Computed values

* K₃Ca₂Cl₇ (Cmc2₁): DFT (r2SCAN) ΔEf -2.51 eV atom⁻¹
* Na₂PbUF₈ (Pmmm): r2SCAN+U ΔEf -3.32 eV atom⁻¹